First-principles data

crystal  space group  functional  result
rhombohedral Ta2V3Co  R-3m  r2SCAN  mean combined spin moment of each Co atom and the polarization it induces 1.52 μB
orthorhombic TlGdZnS3  Cmcm  r2SCAN+rVV10  mean combined spin moment of each Gd atom and the polarization it induces 7 μB
tetragonal IrPdPt6  P4/mmm  r2SCAN  mean combined spin moment of each Ir atom and the polarization it induces 0.56 μB
monoclinic Cs3FeO3  P21/c  r2SCAN  mean combined spin moment of each Fe atom and the polarization it induces 4.89 μB